With r2SCAN+rVV10, we obtain for a-Hf0.78Y0.15Zr0.07O1.925 (remark: a learned potential made the glass) a density of 8.34 g/cc.
With r2SCAN, we obtain for B15Cr6Fe72Zr7 metallic glass (remark: a learned potential made the glass) a density of 7.262 g/cc and an energy of formation of 0.051 eV/atom.